Q: What does r2SCAN meta-GGA give for ZrRuGa2 [P21/m]?
A: The N(E_F) is 0.55 per eV per atom.

Task: estimate the r²SCAN+U result for Co3Se4O10Cl2 [C2/m].
Answer: shear modulus of elasticity 24.3 GPa, modulus of elasticity 61.5 GPa, Poisson's ratio ν 0.26, mass per unit volume 4.21 g cm⁻³, inverse volume compressibility 40.6 GPa and universal elastic anisotropy index 0.66

Task: estimate the r²SCAN with HSE06 band edges result for Tm on Bi's site in rhombohedral AgBiSe2 [R-3m] (in the growth that favours it most).
Answer: defect formation energy E^f for a mid-gap Fermi level 0.35 eV

Q: What does GGA-PBEsol give for TaW5 [Cmmm] (-3.6% uniaxial strain along [001], other dimensions held)?
A: The calculated electronic band gap is 0.00 eV.

Task: estimate the r2SCAN meta-GGA result for Sr3Ga2S6 [C2/c].
Answer: E(VB) − E(VB−1) 0.12 eV

Task: estimate the r²SCAN+U result for Ca2V(PO4)(P2O7) [P21/c].
Answer: ratio of bulk to shear moduli (K/G) 1.83, longitudinal speed of sound 6.72 km s⁻¹, shear-wave speed c_s 3.78 km s⁻¹, mean sound speed 4.21 km s⁻¹, T_D 551 K and minimum lattice thermal conductivity 1.5 W m⁻¹ K⁻¹

Q: What does r2SCAN meta-GGA give for Ca2NiZn [Amm2]?
A: The ε_2^inter(3 eV) is 7.9 and the ε_2^inter(5 eV) is 2.7.

Q: What does PET-OMat-S (machine-learned potential) give for Li5AgCu4 [Cmmm]?
A: The lowest zone-center optical phonon frequency (negative if imaginary) is 60.30 cm-1.

Task: estimate the r²SCAN shifted to the HSE06 gap result for CaSeF6 [R-3].
Answer: lowest photon energy with direct absorption coefficient α_dir ≥ 1 μm⁻¹ 6.02 eV, calculated onset energy in excess of the band gap E_g 0.05 eV, lowest photon energy with direct absorption coefficient α_dir ≥ 10 μm⁻¹ 6.09 eV, α at 589 nm (direct transitions only) 0.00 per μm and photovoltaic efficiency limit of a 0.5 μm film from direct optical transitions 0.0 %

Task: estimate the GGA-PBEsol result for V2O3(11-20) surface [R-3] (7.2 Å film).
Answer: magnetic moment 0.33 μ_B/atom

Q: What does r²SCAN+rVV10 give for LaInTe2 [R-3m]?
A: The E(VB) − E(VB−1) is 1.50 eV.

Task: estimate the a dielectric-dependent hybrid + spin-orbit coupling result for the β-(AlxGa1−x)2O3 (x = 0.75)/β-(AlxGa1−x)2O3 (x = 0.25) heterojunction on a (010) β-Al0.5Ga1.5O3 substrate (remark: this method failed a lab check: barrier for holes).
Answer: valence band offset ΔE_v (positive if lower in β-Al0.5Ga1.5O3) -0.192 eV

Q: What does r²SCAN+SOC give for a neutral zirconium-site vacancy (VZr) in Hf5ZrN6 [R32] (48-atom cell)?
A: The density of states N(E) averaged over approximately E_F ± 0.4 eV is 0.236 states/eV per atom.

Q: What does SOGGA11 give for Rh4CuAl5 [P4/mmm] (+2.4% biaxial strain in the (001) plane) (remark: doubtful)?
A: The density of states N(E) averaged over approximately E_F ± 0.2 eV is 0.382 states/eV per atom.

Q: What does r2SCAN meta-GGA give for Tc4Fe3Ga2 [P-1]?
A: The magnetic moment is 0.00 μ_B/atom.

Q: What does r²SCAN with HSE06 band edges give for aluminum in an interstitial position (Al_i) in zinc-blende GeSi [F-43m] (in the growth that favours it most)?
A: The formation energy at the VBM for charge state +3 is 3.33 eV, the formation energy at the VBM for charge state +2 is 2.65 eV, the formation energy at the VBM for charge state +1 is 2.47 eV and the formation energy at the VBM for charge state 0 is 3.55 eV.

Task: estimate the PET-MAD-S 1.6 (machine-learned potential) result for SnGe [F-43m] (-2.25% biaxial strain in the (110) plane).
Answer: atomic volume 28.3 Å³ per atom

Q: What does HSE06 hybrid DFT give for Mg2VSbO6 [R3]?
A: The calculated minimum direct band gap is 3.25 eV and the calculated E_gap with SO coupling is 3.21 eV.

Q: What does r2SCAN meta-GGA give for Rh4Ge3As [Pm]?
A: The atomic volume is 15.2 Å³ per atom.

Q: What does HSE06 hybrid DFT give for BaMgAu [P-6m2]?
A: The density of states N(E) averaged over approximately E_F ± 0.4 eV is 0.654 states/eV per atom.

Q: What does r2SCAN meta-GGA give for BaCuP2O7 [P-1]?
A: The pressure derivative of the band gap is 10.7 meV/GPa, the calculated change in band gap per unit volumetric strain is -0.60 eV, the calculated volume deformation potential of the minimum direct band gap is -0.51 eV, the d ln μ/d ln V of the magnetic moment μ is 0.09 and the inverse volume compressibility is 56.6 GPa.

Q: What does r2SCAN meta-GGA give for Y2IrSn [P4/mmm]?
A: The 4d-projected electron count per Y site in the occupied bands is 2.1, the mean energy of the filled yttrium 4d states measured from the Fermi level is -2.74 eV, the 5d-projected electron count per Ir site in the occupied bands is 8.0, the mean energy of the filled iridium 5d states measured from the Fermi level is -2.74 eV, the 5s-projected electron count per Sn site in the occupied bands is 1.4 and the mean energy of the filled tin 5s states measured from the Fermi level is -7.54 eV.

Q: What does r2SCAN meta-GGA give for Ba2Au3ZnSn4 [P-4m2]?
A: The atomic volume is 26.1 Å³ per atom.

Task: estimate the r2SCAN meta-GGA result for NaGe3P3 [Pmc21].
Answer: electric field gradient (EFG) V_zz at sodium nuclei -0.56 ×10²¹ V/m², asymmetry parameter η of the Na EFG tensor 0.07, Na NQCC (absolute value) 1.40 MHz and frequency of the uppermost Na NQR line 0.703 MHz

Q: What does r2SCAN meta-GGA give for VAlB [Cmcm]?
A: The net magnetization is 0.085 T and the spin polarisation at the Fermi level is -30 %.

Task: estimate the r²SCAN with HSE06 band edges result for a silicon-site vacancy (VSi) in Zn2SiO4 phase II (in the growth that favours it most).
Answer: formation energy at the VBM for charge state -2 12.20 eV, formation energy at the VBM for charge state -3 15.84 eV and formation energy at the VBM for charge state -4 19.99 eV

Q: What does r2SCAN meta-GGA give for Ti2PtZn [I4/mmm]?
A: The mean-field ordering temperature is 334 K and the energy width of the spin-wave spectrum is 476 meV.

Q: What does r²SCAN+rVV10 give for MgZn2Se3(33-1) surface [Cc]?
A: The E_surf is 0.57 J/m2.

Q: What does HSE06 with spin-orbit coupling give for TlBi3Te2I6 [P-1]?
A: The HSE06 direct–fundamental gap difference including SOC is 0.12 eV and the E_g(HSE06) − E_g(HSE06+SOC) is 1.04 eV.

Q: What does r²SCAN+DMFT at 600 K with J = 1 eV and a fixed double counting give for FeRu [P-6m2] (j: 1.0, double counting: fixed, bands: r2scan, kelvin: 600)?
A: The share of the density of states projected onto magnetic ions at the poorer gap edge in dynamical mean-field theory (0 if there is no gap or a wide band sets it) is 0.00 %.

Task: estimate the r2SCAN meta-GGA result for scheelite ZrGeO4.
Answer: a-axis CTE at 300 K 3.5 10⁻⁶/K, axial thermal expansivity (1/b)(db/dT) at 300 K 3.5 10⁻⁶/K and linear thermal expansion coefficient along the c axis at 300 K 7.6 10⁻⁶/K

Task: estimate the r²SCAN+rVV10 result for Tl3Cr2SbSe6 [C2/m].
Answer: density of states at the Fermi energy including spin-orbit interaction 0.09 per eV per atom